Simulation summary

crystal & symmetry & case & functional & remark & result & experimental value \\
\hline
Y7Fe4C9 & C2/m, monoclinic & - & r²SCAN & - & elastic constant (C11) 260 GPa; elastic constant (C12) 54.2 GPa; elastic constant (C13) 71.1 GPa; elastic constant (C22) 264 GPa; elastic constant (C23) 36.0 GPa; elastic constant (C33) 214 GPa & - \\
RhCo3 & Imm2, orthorhombic & - & MS-B86bl & doubtful: it includes the strain energy of another functional's geometry & formation energy 0.03 eV/atom & - \\
stannite Cu2MgSnS4 & - & - & HSE & - & calculated least direct gap 1.48 eV; calculated band gap with spin-orbit coupling 1.47 eV; calculated least direct gap with spin-orbit coupling 1.47 eV & band gap = 1.6 eV \\
pyrite-type PbO2 & Pa-3 & - & r2SCAN+SOC & The undoped crystal's own electrons and holes change the coefficient by 10 μV/K or more up to 10²¹ per cm³ at 300 K, up to 10²¹ at 600 K and up to 10²¹ at 900 K, and the second set's often at heavier doping and lower temperature too. Those values, of which some even have their sign reversed, hang on the overlap, and on giving electrons and holes the same relaxation time. r2SCAN can close a real gap. HSE06 gives these bands no gap & undoped Seebeck coefficient with scattering by density of states (300 K) -47 μV/K; undoped Seebeck coefficient with scattering by density of states (600 K) -60 μV/K; undoped Seebeck coefficient with scattering by density of states (900 K) -66 μV/K & - \\
Y6MnGa2 & P-62m, hexagonal & - & r²SCAN & - & formation energy -0.32 eV/atom & - \\
IrB & P-6m2 & (21-31) surface & r²SCAN & - & surface energy 2.05 J/m2 & - \\
NaNbI5Cl & P1 & - & M05-2X & - & calculated band gap 3.66 eV & - \\
SrCaPd2CuGe3 & P1, triclinic & - & r2SCAN+D3(BJ) & - & density of states within about 0.4 eV of the Fermi level 0.507 states/eV per atom & - \\
LaB2C & R-3m, rhombohedral & La-site Sc (3-fold site), 1 in 6 & r2SCAN+D3(BJ)-ATM+SOC & doubtful: it includes the strain energy of another functional's geometry & substitution energy 0.21 eV & - \\
C8H5BF3IO4 & P-1, triclinic & - & r2SCAN+rVV10 & - & electron density of states mass 12 m_e; effective density of conduction states at 300 K 1.1e+21 per cm³; distance to the next conduction band 0.29 eV; hole mass 4.3 m_e; hole density of states mass 4.2 m_e; effective density of valence states at 300 K 2.1e+20 per cm³ & - \\
Ti3AgZn4 & Pmmm & - & r²SCAN & - & bulk modulus 111 GPa & - \\
ordered MnSn0.5Ge0.5 & I4mm, tetragonal & +1% biaxial strain in the (001) plane & r²SCAN & - & lattice constant a 2.904 Å; lattice constant c 14.30 Å; density 8.290 g/cm³; mean distance to the nearest neighbour 2.517 Å; shortest distance from Mn to its first shell of neighbours 2.462 Å; longest distance from Mn to its first shell of neighbours 2.904 Å & - \\
LaMgCu2 & P63/mmc, hexagonal & - & r²SCAN & - & density 5.78 g/cm³; energy above competing phases 29 meV/atom; cohesive energy 3.51 eV/atom; states at Fermi level 0.74 per eV per atom & - \\
amorphous Ge0.35As0.05Se0.6 & - & - & r2SCAN+rVV10 & a learned potential made the glass; this method failed its lab check; its conductivities tend to be low & Allen-Feldman thermal conductivity (100 K) 0.143 W/(m K); Allen-Feldman thermal conductivity (150 K) 0.154 W/(m K); Allen-Feldman thermal conductivity (200 K) 0.159 W/(m K); Allen-Feldman thermal conductivity (250 K) 0.162 W/(m K); Allen-Feldman thermal conductivity (400 K) 0.165 W/(m K); Allen-Feldman thermal conductivity (500 K) 0.165 W/(m K) & - \\
ordered Ta0.5Nb0.5W2Mo & P-4m2, tetragonal & - & r²SCAN & - & resistivity times mean free path along worst axis 10.9 ×10⁻¹⁶ Ω m² & - \\
SrRh4Ga6 & P-6m2 & - & r²SCAN & - & volume 16.6 Å³/atom & - \\
Ta2Te & P4/nmm, tetragonal & - & r2SCAN+rVV10 & - & exfoliation energy 32.8 meV/Å²; exfoliation energy without the dispersion term 9.45 meV/Å² & - \\
AuInS2 & Ibam, orthorhombic & - & r2SCAN and r2SCAN+rVV10 & - & electronic permittivity 6.46; ionic permittivity 2.07; refractive index 2.54; birefringence 0.360; reflectance below the gap 0.189; electronic polarisability 14.7 Å³ per formula unit & - \\
Te2O3F2 & P-1 & N on O's site, site 2i at 0.39 0.15 0.07 & r2SCAN+rVV10 with HSE06 band edges & further charges may be stable & zero phonon line (electron capture at charge 0) 3.18 eV; relaxation energy (electron capture at charge 0) 1.23 eV; mean phonon energy (electron capture at charge 0) 47 meV; lower bound on the Huang Rhys factor (electron capture at charge 0) 26.3; classical barrier to nonradiative capture (electron capture at charge 0) 0.77 eV; emission peak if radiative (electron capture at charge 0) 1.95 eV & - \\
C10H11N3O3 & Cc, monoclinic & - & r2SCAN+rVV10 & - & elastic constant (C11) 15.6 GPa; elastic constant (C12) 10.7 GPa; elastic constant (C13) 5.8 GPa; elastic constant (C22) 52.4 GPa; elastic constant (C23) 14.0 GPa; elastic constant (C33) 30.7 GPa & - \\
YRh3B2 & P6/mmm, hexagonal & - & r²SCAN & - & highest phonon energy 84 meV & - \\
face-centered cubic Li & - & - & r²SCAN & - & electrons outside the atoms per formula unit 0.83 & - \\
PrAgPb & P63mc, hexagonal & - & r²SCAN & - & colour CIELAB (L*) 78; colour CIELAB (a*) 1; colour CIELAB (b*) 5; colour CIELAB (C*) 5 & - \\
AgAu3S2 & R-3m & electrons & r2SCAN+SOC & - & highest power factor over relaxation time (300 K) 15 ×10¹⁰ W/(m K² s); highest power factor over relaxation time (600 K) 47 ×10¹⁰ W/(m K² s); highest power factor over relaxation time (900 K) 82 ×10¹⁰ W/(m K² s) & - \\